First-principles data

* Ba2Cu5F14 (#15): DFT (r2SCAN) E_f -2.53 eV/atom